DFT results

Q: What does r²SCAN+U give for TaVO4 (C2/m)?
A: The Ta 5d orbital occupancy per atom is 2.3, the band center ε_5d − E_VBM of occupied Ta states is -5.38 eV, the V 3d orbital occupancy per atom is 3.1, the band center ε_3d − E_VBM of occupied V states is -2.31 eV, the O 2p orbital occupancy per atom is 4.9 and the band center ε_2p − E_VBM of occupied O states is -4.25 eV.

Task: estimate the r²SCAN+rVV10 result for BiSe2 (C2/m).
Answer: Bi 6s orbital occupancy per atom 1.9, band center ε_6s − E_VBM of occupied Bi states -10.23 eV, Bi 6p orbital occupancy per atom 2.3, Se 4p orbital occupancy per atom 4.4 and band center ε_4p − E_VBM of occupied Se states -2.27 eV

Q: What does DFT-r2SCAN give for Mg3Ni8Zr (P3m1)?
A: The Zr 4d orbital occupancy per atom is 3.4, the E_F-referenced center of mass of the occupied Zr 4d partial DOS is -2.64 eV, the Ni 3d orbital occupancy per atom is 8.9 and the E_F-referenced center of mass of the occupied Ni 3d partial DOS is -1.93 eV.

Q: What does DFT-r2SCAN give for AsO4Ta (P-1)?
A: The O 2p orbital occupancy per atom is 4.9 and the band center ε_2p − E_VBM of occupied O states is -3.38 eV.

Task: estimate the r²SCAN+rVV10 result for Mg3SeTe2 (Cc).
Answer: Te 5s orbital occupancy per atom 1.9, band center ε_5s − E_VBM of occupied Te states -9.81 eV, Te 5p orbital occupancy per atom 5.3, band center ε_5p − E_VBM of occupied Te states -1.29 eV, Se 4p orbital occupancy per atom 5.4 and band center ε_4p − E_VBM of occupied Se states -2.03 eV

Task: estimate the r²SCAN+U result for Ca2O4Pu (Pbam).
Answer: Pu 6d orbital occupancy per atom 1.5, band center ε_6d − E_VBM of occupied Pu states -3.59 eV, Pu 5f orbital occupancy per atom 4.8, band center ε_5f − E_VBM of occupied Pu states -1.14 eV, O 2p orbital occupancy per atom 5.0 and band center ε_2p − E_VBM of occupied O states -2.78 eV

Q: What does r²SCAN+rVV10 give for Pb5Bi2S8 (P-3m1)?
A: The Pb 6s orbital occupancy per atom is 1.9, the band center ε_6s − E_VBM of occupied Pb states is -7.28 eV, the Pb 6p orbital occupancy per atom is 1.5, the Bi 6s orbital occupancy per atom is 2.0, the band center ε_6s − E_VBM of occupied Bi states is -10.48 eV and the Bi 6p orbital occupancy per atom is 2.2.

Task: estimate the r²SCAN+rVV10 result for Cs4I8Rb3Tl (R-3m).
Answer: Cs 5p orbital occupancy per atom 6.0, band center ε_5p − E_VBM of occupied Cs states -7.25 eV, Rb 4p orbital occupancy per atom 6.0, band center ε_4p − E_VBM of occupied Rb states -9.69 eV, Tl 6s orbital occupancy per atom 2.0 and band center ε_6s − E_VBM of occupied Tl states -3.62 eV

Q: What does DFT-r2SCAN give for Zr5N2 (C2/c)?
A: The Zr 4d orbital occupancy per atom is 2.8, the E_F-referenced center of mass of the occupied Zr 4d partial DOS is -1.75 eV, the N 2p orbital occupancy per atom is 4.1 and the E_F-referenced center of mass of the occupied N 2p partial DOS is -4.62 eV.

Task: estimate the DFT-r2SCAN result for ordered Ni3Sb0.8As0.2 (P4/mmm).
Answer: As 4s orbital occupancy per atom 1.7, E_F-referenced center of mass of the occupied As 4s partial DOS -12.74 eV, As 4p orbital occupancy per atom 3.7 and E_F-referenced center of mass of the occupied As 4p partial DOS -5.76 eV

Task: estimate the DFT-r2SCAN result for CrIrRh (I4mm).
Answer: Cr 3d orbital occupancy per atom 4.9, E_F-referenced center of mass of the occupied Cr 3d partial DOS -2.09 eV, Rh 4d orbital occupancy per atom 8.2, E_F-referenced center of mass of the occupied Rh 4d partial DOS -2.93 eV, Ir 5d orbital occupancy per atom 7.9 and E_F-referenced center of mass of the occupied Ir 5d partial DOS -3.43 eV

Task: estimate the DFT-r2SCAN result for CrFe5Ni6 (C2/m).
Answer: Cr 3d orbital occupancy per atom 5.1, E_F-referenced center of mass of the occupied Cr 3d partial DOS -2.88 eV, Fe 3d orbital occupancy per atom 6.7, E_F-referenced center of mass of the occupied Fe 3d partial DOS -3.22 eV, Ni 3d orbital occupancy per atom 8.8 and E_F-referenced center of mass of the occupied Ni 3d partial DOS -2.41 eV